Simulation summary

[r²SCAN] HfRhGe2 (space group Pbam): ħω_p (intraband, unscreened) = 2.14 eV, unscreened plasma energy (minimum over polarisation directions) = 1.84 eV, energy of the lowest plasmon mode = 19.19 eV, solar absorptance of an opaque sample = 47 %, luminous transmittance of a 10 nm thick film = 24 %, hyperbolic bandwidth = 0.00 eV
[r2SCAN+rVV10] tetragonal Y4SbTe7 (space group P-4m2, #115): ħω_p (intraband, unscreened) = 4.93 eV, unscreened plasma energy (minimum over polarisation directions) = 0.16 eV, energy of the lowest plasmon mode = 16.08 eV, solar absorptance of an opaque sample = 52 %, luminous transmittance of a 10 nm thick film = 55 %, hyperbolic bandwidth = 1.26 eV
[r²SCAN] Y4ZnGa3 (space group P4/mmm): ħω_p (intraband, unscreened) = 3.48 eV, unscreened plasma energy (minimum over polarisation directions) = 3.42 eV, energy of the lowest plasmon mode = 13.53 eV, −Re(ε)/Im(ε) at a wavelength of 633 nm = 0.03, solar absorptance of an opaque sample = 42 %, luminous transmittance of a 10 nm thick film = 17 %
[r²SCAN] Cu7Ag (space group C2/m): ħω_p (intraband, unscreened) = 8.68 eV, unscreened plasma energy (minimum over polarisation directions) = 8.50 eV, −Re(ε)/Im(ε) at a wavelength of 633 nm = 1.4, solar absorptance of an opaque sample = 19 %, luminous transmittance of a 10 nm thick film = 41 %, hyperbolic bandwidth = 0.00 eV
[r²SCAN] hexagonal BeHfB (space group P-6m2, #187): ħω_p (intraband, unscreened) = 6.02 eV, unscreened plasma energy (minimum over polarisation directions) = 5.72 eV, −Re(ε)/Im(ε) at a wavelength of 633 nm = 0.51, solar absorptance of an opaque sample = 42 %, luminous transmittance of a 10 nm thick film = 43 %
[r²SCAN] orthorhombic Al5Ag2Y (space group Immm, #71): ħω_p (intraband, unscreened) = 4.78 eV, unscreened plasma energy (minimum over polarisation directions) = 3.98 eV, energy of the lowest plasmon mode = 14.15 eV, −Re(ε)/Im(ε) at a wavelength of 633 nm = 0.07, solar absorptance of an opaque sample = 35 %, luminous transmittance of a 10 nm thick film = 12 %
[r²SCAN] tetragonal Zn4AgMg5 (space group P4/mmm, #123): ħω_p (intraband, unscreened) = 7.67 eV, unscreened plasma energy (minimum over polarisation directions) = 6.85 eV, energy of the lowest plasmon mode = 11.12 eV, −Re(ε)/Im(ε) at a wavelength of 633 nm = 2.8, solar absorptance of an opaque sample = 14 %, luminous transmittance of a 10 nm thick film = 22 %
[r²SCAN] tetragonal GaCuPt2Y (space group I-4m2, #119): ħω_p (intraband, unscreened) = 5.06 eV, unscreened plasma energy (minimum over polarisation directions) = 4.86 eV, energy of the lowest plasmon mode = 12.74 eV, −Re(ε)/Im(ε) at a wavelength of 633 nm = 0.53, solar absorptance of an opaque sample = 36 %, luminous transmittance of a 10 nm thick film = 34 %
[r²SCAN] Ag2SbTe (space group Amm2): ħω_p (intraband, unscreened) = 5.68 eV, unscreened plasma energy (minimum over polarisation directions) = 3.02 eV, energy of the lowest plasmon mode = 3.19 eV, width of the transparency window above the plasmon = 0.00 eV, −Re(ε)/Im(ε) at a wavelength of 633 nm = 0.69, solar absorptance of an opaque sample = 35 %
[r²SCAN] cubic Rh6Y2Si (space group Fm-3m, #225): ħω_p (intraband, unscreened) = 4.52 eV, energy of the lowest plasmon mode = 11.62 eV, solar absorptance of an opaque sample = 41 %, luminous transmittance of a 10 nm thick film = 16 %, absorptive part ε_2 of the interband dielectric function averaged from 800 to 2500 nm = 27
[r²SCAN] hexagonal CdAgPu (space group P-6m2, #187): ħω_p (intraband, unscreened) = 3.21 eV, energy of the lowest plasmon mode = 10.72 eV, −Re(ε)/Im(ε) at a wavelength of 633 nm = 0.13, solar absorptance of an opaque sample = 40 %, luminous transmittance of a 10 nm thick film = 21 %, absorptive part ε_2 of the interband dielectric function averaged from 800 to 2500 nm = 39
[r2SCAN+rVV10] Y4Bi2TeSe (space group P2/m): ħω_p (intraband, unscreened) = 3.86 eV, energy of the lowest plasmon mode = 15.50 eV, solar absorptance of an opaque sample = 60 %, luminous transmittance of a 10 nm thick film = 47 %, hyperbolic bandwidth = 0.00 eV, absorptive part ε_2 of the interband dielectric function averaged from 800 to 2500 nm = 5.6
[r²SCAN] tetragonal PdRhTi2 (space group I4/mmm, #139): ħω_p (intraband, unscreened) = 4.54 eV, unscreened plasma energy (minimum over polarisation directions) = 3.68 eV, energy of the lowest plasmon mode = 11.08 eV, −Re(ε)/Im(ε) at a wavelength of 633 nm = 0.24, solar absorptance of an opaque sample = 39 %, luminous transmittance of a 10 nm thick film = 28 %
[r²SCAN] rhombohedral Ti5C4O (space group R-3m, #166): ħω_p (intraband, unscreened) = 3.84 eV, unscreened plasma energy (minimum over polarisation directions) = 3.57 eV, energy of the lowest plasmon mode = 12.11 eV, solar absorptance of an opaque sample = 51 %, luminous transmittance of a 10 nm thick film = 28 %, hyperbolic bandwidth = 0.00 eV
[r²SCAN] tetragonal BiNd2O2 (space group I4/mmm, #139): ħω_p (intraband, unscreened) = 4.38 eV, unscreened plasma energy (minimum over polarisation directions) = 0.21 eV, energy of the lowest plasmon mode = 2.15 eV, width of the transparency window above the plasmon = 0.47 eV, solar absorptance of an opaque sample = 49 %, luminous transmittance of a 10 nm thick film = 94 %
[r²SCAN] tetragonal In7Pt2Ca (space group I4/mmm, #139): ħω_p (intraband, unscreened) = 5.97 eV, unscreened plasma energy (minimum over polarisation directions) = 5.15 eV, energy of the lowest plasmon mode = 12.16 eV, −Re(ε)/Im(ε) at a wavelength of 633 nm = 0.58, solar absorptance of an opaque sample = 25 %, luminous transmittance of a 10 nm thick film = 23 %
[r²SCAN] orthorhombic Al5AgPtCa (space group Imm2, #44): ħω_p (intraband, unscreened) = 5.25 eV, unscreened plasma energy (minimum over polarisation directions) = 5.02 eV, energy of the lowest plasmon mode = 14.71 eV, solar absorptance of an opaque sample = 38 %, luminous transmittance of a 10 nm thick film = 17 %, hyperbolic bandwidth = 0.00 eV
[r2SCAN+rVV10] La6PdSe5 (space group C2/m): ħω_p (intraband, unscreened) = 1.82 eV, unscreened plasma energy (minimum over polarisation directions) = 1.66 eV, energy of the lowest plasmon mode = 2.02 eV, width of the transparency window above the plasmon = 0.00 eV, −Re(ε)/Im(ε) at a wavelength of 633 nm = 0.21, solar absorptance of an opaque sample = 52 %
[r²SCAN] LaRh6SiAs3 (space group P-6m2): ħω_p (intraband, unscreened) = 3.32 eV, energy of the lowest plasmon mode = 17.93 eV, solar absorptance of an opaque sample = 47 %, luminous transmittance of a 10 nm thick film = 19 %, hyperbolic bandwidth = 0.00 eV, absorptive part ε_2 of the interband dielectric function averaged from 800 to 2500 nm = 24
[r²SCAN] tetragonal AlPd9Hf2 (space group P4/mmm, #123): ħω_p (intraband, unscreened) = 3.07 eV, unscreened plasma energy (minimum over polarisation directions) = 2.86 eV, solar absorptance of an opaque sample = 45 %, luminous transmittance of a 10 nm thick film = 11 %, hyperbolic bandwidth = 0.00 eV, absorptive part ε_2 of the interband dielectric function averaged from 800 to 2500 nm = 17
[r²SCAN] tetragonal In3ZnSr (space group I4mm, #107): ħω_p (intraband, unscreened) = 4.84 eV, unscreened plasma energy (minimum over polarisation directions) = 2.87 eV, energy of the lowest plasmon mode = 11.11 eV, −Re(ε)/Im(ε) at a wavelength of 633 nm = 0.14, solar absorptance of an opaque sample = 37 %, luminous transmittance of a 10 nm thick film = 17 %
[r²SCAN] tetragonal SnTaLa (space group P4/nmm, #129): ħω_p (intraband, unscreened) = 3.14 eV, unscreened plasma energy (minimum over polarisation directions) = 1.57 eV, energy of the lowest plasmon mode = 14.35 eV, solar absorptance of an opaque sample = 51 %, luminous transmittance of a 10 nm thick film = 23 %, hyperbolic bandwidth = 0.00 eV
[r²SCAN] monoclinic Sn2NiLa2 (space group C2/m, #12): ħω_p (intraband, unscreened) = 1.63 eV, unscreened plasma energy (minimum over polarisation directions) = 1.37 eV, energy of the lowest plasmon mode = 12.86 eV, solar absorptance of an opaque sample = 52 %, luminous transmittance of a 10 nm thick film = 31 %, hyperbolic bandwidth = 0.00 eV
[r2SCAN+U] tetragonal Co2NdBaO5 (space group P4/mmm, #123): ħω_p (intraband, unscreened) = 2.50 eV, unscreened plasma energy (minimum over polarisation directions) = 0.11 eV, energy of the lowest plasmon mode = 1.40 eV, width of the transparency window above the plasmon = 0.00 eV, solar absorptance of an opaque sample = 76 %, luminous transmittance of a 10 nm thick film = 85 %
[r²SCAN] trigonal Sn2Ti4BN (space group P-3m1, #164): ħω_p (intraband, unscreened) = 4.11 eV, unscreened plasma energy (minimum over polarisation directions) = 2.64 eV, energy of the lowest plasmon mode = 15.39 eV, solar absorptance of an opaque sample = 45 %, luminous transmittance of a 10 nm thick film = 21 %, hyperbolic bandwidth = 0.00 eV
[r²SCAN] hexagonal IrV3Ta2 (space group P6_3/mmc, #194): ħω_p (intraband, unscreened) = 3.16 eV, unscreened plasma energy (minimum over polarisation directions) = 2.58 eV, energy of the lowest plasmon mode = 19.87 eV, solar absorptance of an opaque sample = 39 %, luminous transmittance of a 10 nm thick film = 13 %, hyperbolic bandwidth = 0.00 eV
[r²SCAN] orthorhombic AgHf2C (space group Cmcm, #63): ħω_p (intraband, unscreened) = 3.10 eV, unscreened plasma energy (minimum over polarisation directions) = 2.35 eV, energy of the lowest plasmon mode = 15.82 eV, −Re(ε)/Im(ε) at a wavelength of 633 nm = 0.10, solar absorptance of an opaque sample = 47 %, luminous transmittance of a 10 nm thick film = 29 %
[r²SCAN] Sr2IrPtSn4 (space group Amm2): ħω_p (intraband, unscreened) = 4.31 eV, unscreened plasma energy (minimum over polarisation directions) = 3.70 eV, energy of the lowest plasmon mode = 13.09 eV, solar absorptance of an opaque sample = 47 %, luminous transmittance of a 10 nm thick film = 33 %, hyperbolic bandwidth = 0.00 eV
[r²SCAN] D03 WTa3 (space group Fm-3m, #225): ħω_p (intraband, unscreened) = 8.36 eV, energy of the lowest plasmon mode = 23.31 eV, −Re(ε)/Im(ε) at a wavelength of 633 nm = 0.02, solar absorptance of an opaque sample = 34 %, luminous transmittance of a 10 nm thick film = 30 %, absorptive part ε_2 of the interband dielectric function averaged from 800 to 2500 nm = 8.4
[r²SCAN] rhombohedral CuPd8La3 (space group R3m, #160): ħω_p (intraband, unscreened) = 1.99 eV, unscreened plasma energy (minimum over polarisation directions) = 1.71 eV, energy of the lowest plasmon mode = 9.81 eV, solar absorptance of an opaque sample = 45 %, luminous transmittance of a 10 nm thick film = 23 %, hyperbolic bandwidth = 0.00 eV
[r²SCAN] tetragonal PdTa2Ti (space group P4mm, #99): ħω_p (intraband, unscreened) = 5.16 eV, unscreened plasma energy (minimum over polarisation directions) = 4.09 eV, energy of the lowest plasmon mode = 13.32 eV, −Re(ε)/Im(ε) at a wavelength of 633 nm = 0.25, solar absorptance of an opaque sample = 36 %, luminous transmittance of a 10 nm thick film = 21 %
[r²SCAN] rhombohedral AlCuPdCa (space group R3m, #160): ħω_p (intraband, unscreened) = 6.47 eV, unscreened plasma energy (minimum over polarisation directions) = 4.08 eV, energy of the lowest plasmon mode = 7.18 eV, −Re(ε)/Im(ε) at a wavelength of 633 nm = 2.1, solar absorptance of an opaque sample = 28 %